Calculated properties

C2HfW in I41/amd
functional: r2SCAN
bulk modulus: 313 GPa

GePt2Sr in R-3m
functional: PET-OMat-S (machine-learned potential)
bulk modulus: 77 GPa

TlLuTe2 in P63/mmc
functional: MACE-MPA-0 (machine-learned potential)
bulk modulus: 28 GPa

BaCu3S3 in Pm-3n
functional: r2SCAN
bulk modulus: 78 GPa

SnTaZr in I4/mmm
functional: r2SCAN
bulk modulus: 138 GPa

Ge10SiSn5 in P3m1
functional: MACE-MPA-0 (machine-learned potential)
bulk modulus: 59 GPa

GaLuMn in Pnma
functional: r2SCAN
bulk modulus: 79 GPa

HfW3 in Immm
functional: r2SCAN
bulk modulus: 242 GPa

B6FeRe2 in P63/mmc
functional: r2SCAN
bulk modulus: 321 GPa

AlBLi2O4 in P21/c
functional: r2SCAN
bulk modulus: 75 GPa

H2HfS in R3m
functional: r2SCAN+rVV10
bulk modulus: 132 GPa

Al5Ir6Mg in Immm
functional: r2SCAN
bulk modulus: 237 GPa

Ge6Nb2Ta in C222
functional: PET-OMat-S (machine-learned potential)
bulk modulus: 146 GPa

ThCr2Si2-type Ir2Si2Y
functional: r2SCAN
bulk modulus: 188 GPa

C2CaCoCr in I-4m2
functional: PBEsol
bulk modulus: 116 GPa

La3Rh7Zn2 in R-3m
functional: r2SCAN
bulk modulus: 146 GPa